formula & space group & method & result \\
\hline
orthorhombic AsBiGaIn & I2$_{1}$2$_{1}$2$_{1}$, no. 24 & WC & volume of the unit cell 475.3 Å³; number of atoms in the cell 16 \\
hexagonal Kr (krypton) & P6$_{3}$/mmc, no. 194 & rVV10 & cell volume V 84.70 Å³; number of atoms in the cell 2 \\